DFT results

At the DFT-r2SCAN level, barium titanium oxide (BaTiO₃) [Amm2] shows an explicit (electron-phonon) part of the temperature derivative of the energy gap at room temperature of -0.20 meV/K, an electron-phonon zero-point renormalization of the band gap (fixed lattice) of -414 meV and a constant-volume vibrational band-gap renormalisation at room temperature of -421 meV. According to DFT-r2SCAN, indium aluminum nitride (In₃AlN₄) [Cm] has a dE_g/dT due to thermal expansion at room temperature of -0.03 meV/K, a band gap shift due to zero-point lattice expansion of -22 meV and an implicit (lattice dilation) shift of Eg at room temperature from its static-lattice value of -25 meV. At the DFT-r2SCAN level, barium silver tin sulfide (BaAg₂SnS₄) [I222] shows a dE_g/dT due to thermal expansion at room temperature of 0.07 meV/K, a band gap shift due to zero-point lattice expansion of 0.00 meV and an implicit (lattice dilation) shift of Eg at room temperature from its static-lattice value of 19 meV. At the DFT-r2SCAN level, orthorhombic Ba₂SiO₄ [Pnma] shows an explicit (electron-phonon) part of the temperature derivative of the energy gap at room temperature of -1.10 meV/K, an electron-phonon zero-point renormalization of the band gap (fixed lattice) of -517 meV and a constant-volume vibrational band-gap renormalisation at room temperature of -720 meV. According to DFT-r2SCAN, lanthanum zinc platinum oxide (La₂ZnPtO₆) [P2₁/c] has a dE_g/dT due to thermal expansion at room temperature of -0.05 meV/K, a band gap shift due to zero-point lattice expansion of -19 meV and an implicit (lattice dilation) shift of Eg at room temperature from its static-lattice value of -27 meV. According to DFT-r2SCAN, Al4 As3 Sb1 [P4̄3m] has a bandgap temperature coefficient dE_g/dT at room temperature of -0.34 meV/K, a band gap ZPR of -64 meV, a band-gap renormalisation ΔEg at room temperature of -134 meV, an Eg(300 K) − Eg(0 K) of -70 meV and an average electronic contribution to the dielectric constant of 8.80.